Simulation summary

crystal  symmetry  case  functional  remark  result
BaCa₂Ti₂H₁₄ (barium calcium titanium hydride)  No. 139  300 K  r²SCAN  -  frequency below which phonons contribute 50% of κL in 100 nm grains 80 cm⁻¹; frequency below which phonons contribute 90% of κL in 100 nm grains 200 cm⁻¹
intermetallic TiRhZn₂  No. 216  -  r²SCAN  -  first-neighbor distance r(Rh–Zn) 2.64 Å; first-neighbor distance r(Ti–Rh) 2.64 Å; nearest-neighbour Zn–Zn distance 2.64 Å
YTa2O5N  Pnma  -  r²SCAN  -  total magnetic moment per atom 0.0 Bohr magnetons per atom
C₂H₆N₄NaO₄P  No. 15  -  r2SCAN+rVV10  -  second-order elastic constant C46 -5.6 GPa
Sn₂CdO₃ (tin cadmium oxide)  No. 11  -  rev-vdW-DF2  -  calculated minimum vertical band gap 0.302 eV
Ag₃Sb (silver antimonide)  No. 59  (0 0 1) surface, top layer AgSb, then 2 Ag  r²SCAN  -  work function 4.5 eV
intermetallic Ti₅Ga₄  No. 193  -  r²SCAN  -  calculated Eg 0.0 eV
Mg3Pt2Au  P4/mmm  +1.5% biaxial strain in the (110) plane  GGA-PBEsol  -  wavenumber of the lowest-lying optical phonon at the Brillouin zone centre (negative if imaginary) 55.54 cm⁻¹
Zr(0001) on C-ended W2C(110) (ζ-Fe2N structure)  -  -  r2SCAN+rVV10  this method failed its lab check  interface separation energy 4.62 J/m2; work of adhesion (limited to the metal's work of cohesion) 3.90 J/m2; Young contact angle θY 0 degrees
rutile tin dioxide  No. 136  Si substitutional on Sn  HSE  -  total magnetic moment in charge state +1 1 μB; total magnetic moment in charge state 0 0 μB
Zr₄S₃SeTe₄  No. 156  constrained to the Sn₄S₃SeTe₄ lattice  r2SCAN+rVV10  -  wavenumber of the lowest-lying optical phonon at the Brillouin zone centre (negative if imaginary) 15.02 cm⁻¹
intermetallic RhCu₈Zn₆  No. 148  -  r²SCAN  -  imaginary part of the interband dielectric function at 0.5 eV 113; imaginary part of the interband dielectric function at 0.75 eV 63; imaginary part of the interband dielectric function at 1 eV 34; imaginary part of the interband dielectric function at 1.25 eV 24; imaginary part of the interband dielectric function at 1.5 eV 20; imaginary part of the interband dielectric function at 2 eV 15
wurtzite GaN  P63mc  Li on Ga's site next to P on N's site  r²SCAN  Li_Ga–P_N can rearrange into a lower defect  metastable transition level ε(+1/0) measured from the VBM 0.49 eV; metastable transition level ε(0/-1) measured from the VBM 0.60 eV
vanadium(III) oxyfluoride  No. 62  -  r2SCAN+SOC  -  V orbital moment for magnetization along the b axis -0.030 μB; orbital moment per V atom (M ∥ a) -0.032 μB
intermetallic Pd₂InTi  No. 123  -  GGA-PBEsol  -  wavenumber of the lowest-lying optical phonon at the Brillouin zone centre (negative if imaginary) 95.83 cm⁻¹
silver metaphosphate(1 0 2̄) surface  No. 14  top layer O, then O and AgO  r²SCAN  -  γ_surf 0.2 J/m2